Simulation summary

Q: What does mBEEF give for CaZr2Ir2 [I4/mmm, no. 139] ((001) biaxial strain, ε = +1.5%)?
A: The electronic DOS in a window of about ±0.2 eV centered on the Fermi energy is 0.729 states/eV per atom, the E(ε) − E(0) is 5.289 meV/atom and the mean in-plane stress (negative in compression) is 2.394 GPa.

Q: What does r²SCAN give for CaCu2Si2N [I4/mmm, no. 139]?
A: The electronic DOS in a window of about ±0.2 eV centered on the Fermi energy is 0.257 states/eV per atom.

Task: estimate the HSE06 result for TaMo4VC3 [P3m1, no. 156].
Answer: electronic DOS in a window of about ±0.2 eV centered on the Fermi energy 0.296 states/eV per atom

Q: What does PBEsol+SOC give for ScSi2 (scandium disilicide) [P6/mmm, no. 191] (same cell size and shape as YSi2)?
A: The electronic DOS in a window of about ±0.2 eV centered on the Fermi energy is 0.665 states/eV per atom.

Task: estimate the HISS result for CoPtNi2Ag4 [I4mm, no. 107].
Answer: electronic DOS in a window of about ±0.2 eV centered on the Fermi energy 0.276 states/eV per atom, degree of spin polarisation around E_F -15.55 % and max. atomic spin moment m_s 2.604 μB

Task: estimate the HSE06 result for a (010)-oriented VMo3 surface [Immm, no. 71] (10.9 Å thick).
Answer: electronic DOS in a window of about ±0.2 eV centered on the Fermi energy 0.606 states/eV per atom

Task: estimate the r²SCAN result for a (11-20)-oriented Y2RhZn6 surface [P-3m1, no. 164] (5.6 Å thick).
Answer: electronic DOS in a window of about ±0.2 eV centered on the Fermi energy 0.610 states/eV per atom

Q: What does rVV10 give for FeGe2 [I4/mcm] (remark: doubtful: the average over energy may be far from the value at the Fermi level itself, and can even change the other way)?
A: The electronic DOS in a window of about ±0.2 eV centered on the Fermi energy is 0.483 states/eV per atom.